## (101) NaAlS2 surface in Pbca, orthorhombic
r2SCAN+rVV10 results
surface energy: 0.71 J/m2

## (10-1) LiVMoO6 surface in Cm, monoclinic
r²SCAN results
surface energy: 0.48 J/m2

## ZnSiAs2 in P-42c, (102) surface
r2SCAN+rVV10 results
remark: may be polar
surface energy: 0.94 J/m2

## (210) Sc5Rh2Al4 surface in Pbam, orthorhombic
r²SCAN results
surface energy: 1.64 J/m2

## hexagonal WC in P-6m2, (30-31) surface
GGA-PBEsol results
surface energy: 4.12 J/m2
expt.: WC (P-6m2): mean surface energy 2.8 J/m²

## RbPrTe4 in P4/nbm, (001) surface, ending in half a plane of Rb over 2 Te
r2SCAN+rVV10 results
remark: The ionisation energy lies outside the usual range, so it may be wrong
surface energy: 0.36 J/m2

## (001) Ba4Sr2Y3Sb3O18 surface in P1, triclinic
r²SCAN results
surface energy: 1.14 J/m2

## (101) Sc4O5 surface in I4/m, tetragonal
r²SCAN results
surface energy: 1.50 J/m2

## (101) Ta2W surface in I4/mmm, tetragonal, top layer Ta, then W
r²SCAN results
surface energy: 3.31 J/m2

## (100) CaY3O2N2 surface in I4/mmm, tetragonal
r²SCAN results
surface energy: 1.04 J/m2

## (100) Au3SnSb2 surface in I4/mmm, tetragonal, 4.0 Å thick
vdW-DF2 results
remark: doubtful: it includes the strain energy of another functional's geometry
surface energy: 0.35 J/m2

## (11-20) AlSi2C2N surface in P6_3mc, hexagonal
r²SCAN results
surface energy: 2.75 J/m2

## (110) Mn3GeAs4 surface in I-42m, tetragonal
r²SCAN results
surface energy: 0.64 J/m2

## (100) Ag2HgSiTe4 surface in I-4, tetragonal
r2SCAN+rVV10 results
surface energy: 0.42 J/m2

## (111) HfZn2Al surface in P4/mmm, tetragonal
GGA-PBEsol results
surface energy: 1.95 J/m2

## (10-12) titanium aluminum carbide 312 MAX phase surface, top layer half a plane of Al2C2, then Ti
r²SCAN results
surface energy: 2.63 J/m2

## (100) BaPtGe3 surface in I4mm, tetragonal, 4.6 Å thick
BEEF-vdW results
remark: doubtful: it includes the strain energy of another functional's geometry
surface energy: 0.64 J/m2

## (114) NiSn3As4 surface in I-42m, tetragonal, non-spin-polarized
r2SCAN+rVV10 results
surface energy: 0.71 J/m2

## (20-1) Co5Ir2 surface in C2/m, monoclinic
r²SCAN results
surface energy: 2.42 J/m2

## SrIr2O6 in P-31m, (10-11) surface, ending in 2 O over Ir
r²SCAN results
surface energy: 0.88 J/m2

## (114) ordered CdTe0.75S0.25 surface in P-4m2, tetragonal
r2SCAN+rVV10 results
surface energy: 0.38 J/m2

## Cd3InCr8AsS15 in Pm, (110) surface
r²SCAN results
remark: may be polar
surface energy: 0.76 J/m2

## Sc2Si2O7 (scandium disilicate) in P2_1/c, monoclinic, (102)-oriented surface
r²SCAN results
surface energy: 1.13 J/m2

## (102) ordered Ge0.625Si0.375O2 surface in C2, monoclinic
r²SCAN results
surface energy: 1.45 J/m2